Calculated properties

PbYbCuSe<sub>3</sub> (Pnma, #62) by r²SCAN => net spin moment 0.0 μB/atom
β-trisilicon tetranitride, oxygen interstitial migration, net charge 0 by r²SCAN (remark: this method missed its lab check) => ΔE<sub>m</sub> ([0 0 1] direction) 1.11 eV
Fe<sub>4</sub>Co (010) surface (Fmmm, #69), 4.0 Å thin film by r²SCAN => surface energy γ 2.5 J/m2
Rb<sub>2</sub>SrPaS<sub>4</sub> (P2/m, #10) by HSE06 => calculated electronic band gap 1.9 eV
a-Ti<sub>23.6</sub>Bi<sub>7.3</sub>Pb<sub>5.5</sub>O<sub>63.6</sub> by r²SCAN+rVV10 (remark: a learned potential made the glass) => Cahill-Pohl minimum thermal conductivity at 300 K 0.81 W/m·K, high-temperature amorphous limit of thermal conductivity (Cahill–Pohl) 0.88 W/m·K, longitudinal sound velocity v<sub>l</sub> 4.35 km/s, transverse elastic wave velocity 2.29 km/s
Lu2TeSeH2 (P-6m2), 1 + 1 superlattice by r²SCAN+D4 => static ε<sub>r</sub> 15
MgPd<sub>2</sub>CuGa<sub>2</sub> (P-3m1, #164) by r²SCAN => Pd-4d N(E<sub>F</sub>) per eV per Pd atom 0.19, Cu-3d N(E<sub>F</sub>) per eV per Cu atom 0.089, Ga-4s N(E<sub>F</sub>) per eV per Ga atom 0.084, Ga-4p N(E<sub>F</sub>) per eV per Ga atom 0.37
CuIn<sub>x</sub>Al<sub>1−x</sub>Te<sub>2</sub> (x = 0.75) (I-42d, #122), random alloy by HSE06 => calculated electronic band gap E<sub>g</sub> with SOC included 1.12 eV, calculated band-gap bowing 0.24 eV